FeSc5Se6 [P-31m, No. 162] by PBEsol+SOC (remark: not the ground state) → net moment per formula unit 2.19 μB
Cr4Na3O8 [C2/m, No. 12] by DFT-r2SCAN (remark: the magnetic order is undecided) → net moment per formula unit 11.00 μB
DyHfF7 [P21] by DFT-r2SCAN (remark: 4f moments left out) → net moment per formula unit 0.00 μB
IrNi2 [P-6m2, No. 187] by DFT-HSE06 (remark: another spin order may be lower) → net moment per formula unit 2.52 μB
2,5,8-triazido-s-heptazine (C6N16) [P63/m, No. 176] by DFT-r2SCAN → net moment per formula unit 0.00 μB
MnBaS3 [P63/mmc, No. 194] by DFT-PBEsol (remark: other calculations of this phase find no net moment) → net moment per formula unit 2.95 μB
Ca3SiH2 [Cmcm] by r²SCAN+rVV10 → net moment per formula unit 0.00 μB
RuAg3F8 [C222, No. 21] by DFT-r2SCAN → net moment per formula unit 0.00 μB
MnIr [P4/mmm, No. 123] by DFT-r2SCAN → net moment per formula unit 0.00 μB
PdMgLiP [F-43m, No. 216] by DFT-r2SCAN → net moment per formula unit 0.00 μB
ZnIrNi2 [Cmmm, No. 65] by DFT-r2SCAN → net moment per formula unit 0.00 μB
RuCu3O6 [R-3, No. 148] by r²SCAN+U → net moment per formula unit 1.0 μB
YCrF5 [P21/c] by r²SCAN+U → net moment per formula unit 4.00 μB
ZnBa2N2 [I4/mmm, No. 139] by DFT-r2SCAN → net moment per formula unit 0.00 μB
AuCu7 [Fm-3m, No. 225] by r²SCAN+rVV10 → net moment per formula unit 0.00 μB
hexagonal lanthanum sesquioxide [P-3m1, No. 164] by r²SCAN+rVV10 → net moment per formula unit 0.00 μB